Compound & Symmetry & lab value & Functional & Result \\
\hline
yttrium copper sulfide Y₄CuS₃ & #65 & - & r²SCAN & G 43.7 GPa; Young's modulus 112 GPa; Poisson's ratio 0.28; mass density 4.93 g cm⁻³; bulk modulus B 84.8 GPa; elastic anisotropy index Aᵁ 1.1 \\
MoPt2 & Immm & - & r²SCAN & G 146 GPa; Young's modulus 375 GPa; Poisson's ratio 0.29; mass density 17.8 g cm⁻³; bulk modulus B 296 GPa; elastic anisotropy index Aᵁ 0.49 \\
RhPd₄Zn₅ intermetallic & #123 & - & r²SCAN & G 37.9 GPa; Young's modulus 106 GPa; Poisson's ratio 0.39; mass density 10.3 g cm⁻³; bulk modulus B 168 GPa; elastic anisotropy index Aᵁ 22 \\
Ti₃Rh₂Pt intermetallic & #65 & - & r²SCAN & G 72.0 GPa; Young's modulus 194 GPa; Poisson's ratio 0.34; mass density 10.1 g cm⁻³; bulk modulus B 206 GPa; elastic anisotropy index Aᵁ 0.39 \\
C₄H₁₀CaN₂O₅ & #2 & - & r2SCAN+rVV10 & G 12.8 GPa; Young's modulus 33.0 GPa; Poisson's ratio 0.29; mass density 1.87 g cm⁻³; bulk modulus B 23.0 GPa; elastic anisotropy index Aᵁ 2.5 \\
Sr₃La₃Sn₄ intermetallic & #38 & - & r²SCAN & G 29.1 GPa; Young's modulus 71.1 GPa; Poisson's ratio 0.22; mass density 5.46 g cm⁻³; bulk modulus B 42.1 GPa; elastic anisotropy index Aᵁ 0.11 \\
BaAuBi intermetallic & #187 & - & r2SCAN+rVV10 & G 23 GPa; Young's modulus 60 GPa \\
scandium aluminum boride ScAl₂B₂₈ & #1 & - & r²SCAN & G 198 GPa; Young's modulus 443 GPa; Poisson's ratio 0.12; mass density 2.73 g cm⁻³; bulk modulus B 193 GPa; elastic anisotropy index Aᵁ 0.13 \\
Ag3ZrS4 & P-43m & - & r2SCAN+rVV10 & G 8.5 GPa; Young's modulus 23.1 GPa; Poisson's ratio 0.36; mass density 4.09 g cm⁻³; bulk modulus B 26.7 GPa; elastic anisotropy index Aᵁ 5.4 \\
LaPt₄Zn intermetallic & #65 & - & r²SCAN & G 56.7 GPa; Young's modulus 153 GPa; Poisson's ratio 0.35; mass density 14.9 g cm⁻³; bulk modulus B 168 GPa; elastic anisotropy index Aᵁ 1.1 \\
Ta5NbMo6 & Immm & - & r²SCAN & G 79.5 GPa; Young's modulus 215 GPa; Poisson's ratio 0.35; mass density 13.1 g cm⁻³; bulk modulus B 239 GPa; elastic anisotropy index Aᵁ 0.52 \\
Ti₄AlGeC₂ & #187 & - & r²SCAN & G 121 GPa; Young's modulus 289 GPa; Poisson's ratio 0.19; mass density 4.82 g cm⁻³; bulk modulus B 156 GPa; elastic anisotropy index Aᵁ 0.00 \\
palmierite-type Ba₃Nb₂O₈ & - & - & r2SCAN+rVV10 & G 29 GPa; Young's modulus 79 GPa \\
Y3Mg3Pd2Ag & P-62m & - & r²SCAN & G 20.0 GPa; Young's modulus 54.8 GPa; Poisson's ratio 0.37; mass density 5.49 g cm⁻³; bulk modulus B 71.0 GPa; elastic anisotropy index Aᵁ 0.53 \\
Sc4Pt5Cu & P4/mmm & - & r²SCAN & G 55.9 GPa; Young's modulus 150 GPa; Poisson's ratio 0.34; mass density 12.1 g cm⁻³; bulk modulus B 160 GPa; elastic anisotropy index Aᵁ 0.82 \\
strontium yttrium gallium sulfide Sr₂YGaS₅ & #36 & - & r²SCAN & G 26.9 GPa; Young's modulus 68.3 GPa; Poisson's ratio 0.27; mass density 3.79 g cm⁻³; bulk modulus B 47.9 GPa; elastic anisotropy index Aᵁ 0.96 \\
lanthanum antimonide LaSb & #123 & LaSb (Fm-3m): bulk modulus = 71.5 GPa & r2SCAN+rVV10 & G 14.9 GPa; Young's modulus 41.4 GPa; Poisson's ratio 0.39; mass density 7.22 g cm⁻³; bulk modulus B 62.6 GPa; elastic anisotropy index Aᵁ 28 \\
copper scandium oxide Cu₃ScO₆ & #65 & - & r²SCAN & G 80.1 GPa; Young's modulus 211 GPa; Poisson's ratio 0.32; mass density 5.43 g cm⁻³; bulk modulus B 192 GPa; elastic anisotropy index Aᵁ 0.68 \\
Sc₅Ge₂Sb₂ & #64 & - & r2SCAN+rVV10 & G 46 GPa; Young's modulus 116 GPa \\
Bi₂Si₂O₇ & #14 & - & r²SCAN & G 26 GPa; Young's modulus 67 GPa \\
zirconium tin nitride ZrSnN₂ & #160 & - & r²SCAN & G 27 GPa; Young's modulus 68 GPa \\
Ti5SiB2 & I4/mcm & - & r²SCAN & G 104 GPa; Young's modulus 258 GPa; Poisson's ratio 0.24; mass density 4.47 g cm⁻³; bulk modulus B 162 GPa; elastic anisotropy index Aᵁ 0.13 \\
Dy₃Pd₂Ga₉ intermetallic & #71 & - & r²SCAN & G 50.5 GPa; Young's modulus 129 GPa; Poisson's ratio 0.28; mass density 8.83 g cm⁻³; bulk modulus B 97.0 GPa \\
Mn₂Ti₃W(PO₄)₆ & #146 & - & r2SCAN+U & G 54.8 GPa; Young's modulus 144 GPa; Poisson's ratio 0.31; mass density 3.68 g cm⁻³; bulk modulus B 128 GPa; elastic anisotropy index Aᵁ 0.10 \\
Ba4AlSbO8 & Cmmm & - & r²SCAN & G 51 GPa; Young's modulus 132 GPa \\
CuInSeS & #24 & - & r²SCAN & G 25.2 GPa; Young's modulus 67.2 GPa; Poisson's ratio 0.33; mass density 5.26 g cm⁻³; bulk modulus B 67.1 GPa; elastic anisotropy index Aᵁ 0.99 \\
calcium palladium carbide Ca₄Pd₃C₁₂ & #164 & - & r²SCAN & G 69 GPa; Young's modulus 173 GPa \\
SiS₂ & #14 & SiS2 (Ibam): density = 2020 kg/m³ (298 K) & r2SCAN+rVV10 & G 9.3 GPa; Young's modulus 23.5 GPa; Poisson's ratio 0.26; mass density 2.18 g cm⁻³; bulk modulus B 15.3 GPa; elastic anisotropy index Aᵁ 4.4 \\
C6H14Cl2MnN2O4 & P21 & - & r2SCAN+rVV10 & G 7.5 GPa; Young's modulus 19.6 GPa; Poisson's ratio 0.31; mass density 1.76 g cm⁻³; bulk modulus B 16.3 GPa; elastic anisotropy index Aᵁ 0.53 \\
Ca6AgZn5 & Cmmm & - & r²SCAN & G 24.2 GPa; Young's modulus 59.7 GPa; Poisson's ratio 0.23; mass density 3.82 g cm⁻³; bulk modulus B 37.6 GPa; elastic anisotropy index Aᵁ 0.43 \\
barium gallium ruthenium oxide Ba₂GaRuO₆ & #225 & - & r²SCAN & G 91.8 GPa; Young's modulus 233 GPa; Poisson's ratio 0.27; mass density 7.07 g cm⁻³; bulk modulus B 168 GPa; elastic anisotropy index Aᵁ 0.41 \\
C₁₀H₁₂N₂O₄S & #2 & - & r2SCAN+rVV10 & G 6.5 GPa; Young's modulus 16.9 GPa; Poisson's ratio 0.30; mass density 1.58 g cm⁻³; bulk modulus B 12.7 GPa; elastic anisotropy index Aᵁ 5.9 \\